First-principles data

We ran MACE-MPA-0+D3(BJ) (machine-learned potential) on ordered ZrS₀.₅Se₁.₅ [No. 8] and found that its conventional cell volume (12 atoms) is 287.5 Å³. We ran r2SCAN+U+rVV10 on RbCdNiCl₆ (rubidium cadmium nickel chloride) [No. 5] and found that its conventional cell volume (Z = 2) is 510.3 Å³. When GaAlS₂Se [No. 8] is calculated with MACE-MPA-0 (machine-learned potential), the conventional cell volume (Z = 2) is 238.0 Å³. When ordered FeAl₀.₅Ga₁.₅ [No. 5] is calculated with DFT (PBEsol) (remark: doubtful), the conventional cell volume (12 atoms) is 152.0 Å³.